Computed values

TlY3O6 [R-3]; DFT-r2SCAN; electrons per atom (filled shells, Tl 6s) 0.8; band centre from the valence band top (filled shells, Tl 6s) -5.28 eV; electrons per atom (filled shells, Tl 6p) 0.7; band centre from the valence band top (filled shells, Tl 6p) -2.74 eV; electrons per atom (filled shells, Y 4d) 1.2; band centre from the valence band top (filled shells, Y 4d) -2.21 eV